[PBEsol, with the gap widened to HSE06's] CsLuO2 (R-3m), carriers: electrons: electronic permittivity with the gap widened to HSE06's = 3.8, static permittivity with the gap widened to HSE06's = 22.4
[PBEsol, with the gap widened to HSE06's] cubic aluminum nitride (AlN) (F4̄3m, No. 216), carriers: holes: electronic permittivity with the gap widened to HSE06's = 4.1, static permittivity with the gap widened to HSE06's = 7.8